Q: What does HSE06 give for orthorhombic WO3 [Pbcn]?
A: The unit-cell volume is 443.8 Å³ and the number of atoms in the cell is 32.

Q: What does r2SCAN give for trigonal ScIn2BN4 [P3m1]?
A: The unit-cell volume (8 atoms) is 105.0 Å³ and the volume per atom is 13.12 Å³.

Task: estimate the r2SCAN result for TmAuAl [Pnma].
Answer: unit-cell volume (Z = 4) 239.6 Å³ and volume per atom 19.97 Å³

Task: estimate the PBE+D3(BJ) result for orthorhombic Al3B3As4P2 [Amm2].
Answer: unit-cell volume (Z = 2) 478.0 Å³

Task: estimate the PBEsol result for ZrGeSi [Cmcm].
Answer: unit-cell volume 204.4 Å³ and number of formula units Z 4

Task: estimate the PBE result for CdZnSe2 [P3m1].
Answer: unit-cell volume 106.8 Å³, number of formula units Z 1 and volume per atom 26.71 Å³

Q: What does r2SCAN give for LiScPtZn [F-43m]?
A: The unit-cell volume is 251.2 Å³ and the number of atoms in the cell is 16.

Task: estimate the r2SCAN result for Hf2TiMoSi2 [P21/m].
Answer: unit-cell volume 201.2 Å³ and number of formula units Z 2